Computed values

We ran r²SCAN on UNpMnFe (F-43m) and found that its conventional cell volume (Z = 4) is 261.0 Å³ and its volume per atom is 16.31 Å³.